tetragonal Ba4H4At3I in I4mm | GGA-PBEsol | V/N 28.5 Å³/atom
a-Hf0.43Y0.37La0.15Al0.05Ox | r²SCAN+rVV10 (remark: a learned potential made the glass) | average Born effective charge of Al 2.76 e | average Born effective charge of Hf 4.77 e | average Born effective charge of La 4.18 e | average Born effective charge of O -2.47 e | average Born effective charge of Y 3.82 e